Y$_3$S$_4$ in #12 | r²SCAN | formation energy from the elements -2.39 eV per atom